We ran PBEsol on monoclinic Cd₈Te₃Se₅ (space group Cm) and found that its unit cell volume is 988.7 Å³, its number of formula units Z is 2 and its volume per atom is 30.90 Å³.
We ran r2SCAN+D3(BJ) on LiZn2AlSe4 (space group I-4) and found that its unit cell volume is 357.2 Å³ and its number of formula units Z is 2.
When La3Mn2N5 (space group Immm) is calculated with r2SCAN (remark: not the ground state; doubtful), the cell volume V is 290.9 Å³ and the number of formula units Z is 2.
When tetragonal Gd₂MoO₂ (space group I4/mmm) is calculated with PBEsol, the cell volume (Z = 2) is 190.1 Å³.
We ran r2SCAN+rVV10 on tetragonal ThPt₂ (space group I4/mmm) and found that its volume of the conventional unit cell is 249.5 Å³ and its number of formula units Z is 4.
When orthorhombic PbO (space group Pcca) is calculated with r2SCAN+rVV10, the unit cell volume is 301.8 Å³ and the number of formula units Z is 8.
When hexagonal Zn₂Sn₃O₈ (space group P6₃mc) is calculated with rigid-ion Morse (force field), the unit-cell volume is 313.2 Å³ and the number of formula units Z is 2.
When hexagonal Zr₂V₃Fe₉P₇ (space group P-6) is calculated with PBE, the unit cell volume (21 atoms) is 259.1 Å³ and the volume per atom is 12.34 Å³.